Simulation summary

At the r2SCAN level, GaPtCr (#8) (remark: metallic, and in good metals electrons carry most of the heat) shows a bulk over shear modulus of 2.39, a longitudinal sound speed of 4.40 km/s, a transverse sound speed of 2.28 km/s, a mean sound speed of 2.55 km/s, a Debye temperature of 311 K and a minimum lattice thermal conductivity of 0.83 W/(m K).
According to r2SCAN+U, melilite-type V2CoK2O7 has a bulk over shear modulus of 2.23, a longitudinal sound speed of 4.78 km/s, a transverse sound speed of 2.54 km/s, a mean sound speed of 2.83 km/s, a Debye temperature of 331 K and a minimum lattice thermal conductivity of 0.84 W/(m K).
At the r2SCAN+rVV10 level, C12H8O4 (#2) shows a bulk over shear modulus of 2.23, a longitudinal sound speed of 5.06 km/s, a transverse sound speed of 2.68 km/s, a mean sound speed of 2.99 km/s, a Debye temperature of 428 K and a minimum lattice thermal conductivity of 1.3 W/(m K).
At the r2SCAN level, AgTiF6 (P-1) shows a bulk over shear modulus of 1.41, a longitudinal sound speed of 3.13 km/s, a transverse sound speed of 1.89 km/s, a mean sound speed of 2.09 km/s, a Debye temperature of 259 K and a minimum lattice thermal conductivity of 0.67 W/(m K).
According to r2SCAN, Ag2Cu9Y (#166) (remark: metallic, and in good metals electrons carry most of the heat) has a bulk over shear modulus of 2.75, a longitudinal sound speed of 4.66 km/s, a transverse sound speed of 2.31 km/s, a mean sound speed of 2.59 km/s, a Debye temperature of 320 K and a minimum lattice thermal conductivity of 0.89 W/(m K).
According to r2SCAN, La3Mg3PtIn2 (P-62m) (remark: metallic, and in good metals electrons carry most of the heat) has a bulk over shear modulus of 2.28, a longitudinal sound speed of 3.68 km/s, a transverse sound speed of 1.94 km/s, a mean sound speed of 2.17 km/s, a Debye temperature of 215 K and a minimum lattice thermal conductivity of 0.47 W/(m K).
At the r2SCAN+U level, MgV(CO3)2 (R-3) shows a bulk over shear modulus of 1.77, a longitudinal sound speed of 7.91 km/s, a transverse sound speed of 4.49 km/s, a mean sound speed of 4.99 km/s, a Debye temperature of 700 K and a minimum lattice thermal conductivity of 2.1 W/(m K).
At the r2SCAN level, murchisite (Cr5S6) (#163) (remark: metallic, and in good metals electrons carry most of the heat) shows a bulk over shear modulus of 3.17, a longitudinal sound speed of 5.34 km/s, a transverse sound speed of 2.52 km/s, a mean sound speed of 2.83 km/s, a Debye temperature of 330 K and a minimum lattice thermal conductivity of 0.89 W/(m K).
At the r2SCAN level, NbAgF6 (#148) shows a bulk over shear modulus of 2.11, a longitudinal sound speed of 2.12 km/s, a transverse sound speed of 1.14 km/s, a mean sound speed of 1.28 km/s, a Debye temperature of 151 K and a minimum lattice thermal conductivity of 0.39 W/(m K).
At the r2SCAN level, BiHf2P (#194) (remark: metallic, and in good metals electrons carry most of the heat) shows a bulk over shear modulus of 1.73, a longitudinal sound speed of 4.27 km/s, a transverse sound speed of 2.44 km/s, a mean sound speed of 2.72 km/s, a Debye temperature of 292 K and a minimum lattice thermal conductivity of 0.66 W/(m K).
According to r2SCAN, AlMgCe3S7 (#173) has a bulk over shear modulus of 1.80, a longitudinal sound speed of 4.85 km/s, a transverse sound speed of 2.74 km/s, a mean sound speed of 3.05 km/s, a Debye temperature of 321 K and a minimum lattice thermal conductivity of 0.72 W/(m K).
At the r2SCAN+U level, AlCoMg14O16 (#47) shows a bulk over shear modulus of 1.33, a longitudinal sound speed of 9.40 km/s, a transverse sound speed of 5.76 km/s, a mean sound speed of 6.36 km/s, a Debye temperature of 902 K and a minimum lattice thermal conductivity of 2.6 W/(m K).
At the r2SCAN+U level, RuFeSrO6 (#149) shows a bulk over shear modulus of 2.28, a longitudinal sound speed of 5.91 km/s, a transverse sound speed of 3.11 km/s, a mean sound speed of 3.48 km/s, a Debye temperature of 439 K and a minimum lattice thermal conductivity of 1.2 W/(m K).
According to r2SCAN, Ga3ZnPt4Ca2 (#115) (remark: metallic, and in good metals electrons carry most of the heat) has a bulk over shear modulus of 3.50, a longitudinal sound speed of 4.00 km/s, a transverse sound speed of 1.82 km/s, a mean sound speed of 2.05 km/s, a Debye temperature of 231 K and a minimum lattice thermal conductivity of 0.61 W/(m K).
According to r2SCAN, TiNiAu2 (Pmmn) (remark: metallic, and in good metals electrons carry most of the heat) has a bulk over shear modulus of 3.23, a longitudinal sound speed of 4.24 km/s, a transverse sound speed of 1.98 km/s, a mean sound speed of 2.23 km/s, a Debye temperature of 269 K and a minimum lattice thermal conductivity of 0.75 W/(m K).
At the r2SCAN level, PtNiV6 (#200) (remark: metallic, and in good metals electrons carry most of the heat) shows a bulk over shear modulus of 1.92, a longitudinal sound speed of 6.28 km/s, a transverse sound speed of 3.48 km/s, a mean sound speed of 3.88 km/s, a Debye temperature of 489 K and a minimum lattice thermal conductivity of 1.3 W/(m K).
At the r2SCAN level, Zn4Rh2Ca3 (#12) (remark: metallic, and in good metals electrons carry most of the heat) shows a bulk over shear modulus of 2.19, a longitudinal sound speed of 4.12 km/s, a transverse sound speed of 2.19 km/s, a mean sound speed of 2.45 km/s, a Debye temperature of 267 K and a minimum lattice thermal conductivity of 0.64 W/(m K).
According to r2SCAN, half-Heusler RhScTe has a bulk over shear modulus of 2.31, a longitudinal sound speed of 5.07 km/s, a transverse sound speed of 2.65 km/s, a mean sound speed of 2.97 km/s, a Debye temperature of 322 K and a minimum lattice thermal conductivity of 0.77 W/(m K).
At the r2SCAN level, Ca3Ni2Zn4 (C2/m) (remark: metallic, and in good metals electrons carry most of the heat) shows a bulk over shear modulus of 2.88, a longitudinal sound speed of 4.06 km/s, a transverse sound speed of 1.98 km/s, a mean sound speed of 2.22 km/s, a Debye temperature of 245 K and a minimum lattice thermal conductivity of 0.61 W/(m K).
At the r2SCAN level, RhNiY2 (#225) (remark: metallic, and in good metals electrons carry most of the heat) shows a bulk over shear modulus of 2.68, a longitudinal sound speed of 4.63 km/s, a transverse sound speed of 2.31 km/s, a mean sound speed of 2.59 km/s, a Debye temperature of 286 K and a minimum lattice thermal conductivity of 0.71 W/(m K).
At the r2SCAN level, delafossite CuGaO2 (R-3m) shows a bulk over shear modulus of 2.65, a longitudinal sound speed of 6.46 km/s, a transverse sound speed of 3.23 km/s, a mean sound speed of 3.63 km/s, a Debye temperature of 487 K and a minimum lattice thermal conductivity of 1.5 W/(m K).
According to r2SCAN+rVV10, Ba4SeSI2 (P2/m) (remark: metallic, and in good metals electrons carry most of the heat) has a bulk over shear modulus of 1.96, a longitudinal sound speed of 3.38 km/s, a transverse sound speed of 1.86 km/s, a mean sound speed of 2.08 km/s, a Debye temperature of 184 K and a minimum lattice thermal conductivity of 0.35 W/(m K).
According to r2SCAN+U, Ti3Fe5O12 (#1) has a bulk over shear modulus of 2.53, a longitudinal sound speed of 7.68 km/s, a transverse sound speed of 3.91 km/s, a mean sound speed of 4.38 km/s, a Debye temperature of 596 K and a minimum lattice thermal conductivity of 1.8 W/(m K).
According to r2SCAN, Mn5Fe3 (Cmmm) (remark: metallic, and in good metals electrons carry most of the heat) has a bulk over shear modulus of 1.82, a longitudinal sound speed of 5.36 km/s, a transverse sound speed of 3.02 km/s, a mean sound speed of 3.36 km/s, a Debye temperature of 429 K and a minimum lattice thermal conductivity of 1.2 W/(m K).
At the r2SCAN level, GaInCa3 (#63) (remark: metallic, and in good metals electrons carry most of the heat) shows a bulk over shear modulus of 1.62, a longitudinal sound speed of 4.02 km/s, a transverse sound speed of 2.34 km/s, a mean sound speed of 2.60 km/s, a Debye temperature of 250 K and a minimum lattice thermal conductivity of 0.51 W/(m K).
According to r2SCAN, Nb2GdO6 (#2) has a bulk over shear modulus of 2.23, a longitudinal sound speed of 5.82 km/s, a transverse sound speed of 3.08 km/s, a mean sound speed of 3.44 km/s, a Debye temperature of 427 K and a minimum lattice thermal conductivity of 1.2 W/(m K).
According to r2SCAN, GaAg3Pd4 (#139) (remark: metallic, and in good metals electrons carry most of the heat) has a bulk over shear modulus of 3.92, a longitudinal sound speed of 4.21 km/s, a transverse sound speed of 1.84 km/s, a mean sound speed of 2.07 km/s, a Debye temperature of 247 K and a minimum lattice thermal conductivity of 0.70 W/(m K).
According to r2SCAN, RhRuZr6 (#139) (remark: metallic, and in good metals electrons carry most of the heat) has a bulk over shear modulus of 2.47, a longitudinal sound speed of 4.93 km/s, a transverse sound speed of 2.53 km/s, a mean sound speed of 2.83 km/s, a Debye temperature of 310 K and a minimum lattice thermal conductivity of 0.75 W/(m K).
According to r2SCAN, Ti5GeSb2 (#140) (remark: metallic, and in good metals electrons carry most of the heat) has a bulk over shear modulus of 1.84, a longitudinal sound speed of 5.83 km/s, a transverse sound speed of 3.27 km/s, a mean sound speed of 3.64 km/s, a Debye temperature of 418 K and a minimum lattice thermal conductivity of 1.0 W/(m K).
According to r2SCAN, Al2PdTi (#123) (remark: metallic, and in good metals electrons carry most of the heat) has a bulk over shear modulus of 1.99, a longitudinal sound speed of 6.45 km/s, a transverse sound speed of 3.53 km/s, a mean sound speed of 3.94 km/s, a Debye temperature of 474 K and a minimum lattice thermal conductivity of 1.2 W/(m K).
At the r2SCAN level, ScCuOS (#166) shows a bulk over shear modulus of 2.28, a longitudinal sound speed of 6.65 km/s, a transverse sound speed of 3.50 km/s, a mean sound speed of 3.91 km/s, a Debye temperature of 488 K and a minimum lattice thermal conductivity of 1.3 W/(m K).
At the r2SCAN level, silver hexacyanocobaltate (Ag3Co(CN)6) (#162) shows a bulk over shear modulus of 2.51, a longitudinal sound speed of 3.50 km/s, a transverse sound speed of 1.79 km/s, a mean sound speed of 2.00 km/s, a Debye temperature of 228 K and a minimum lattice thermal conductivity of 0.58 W/(m K).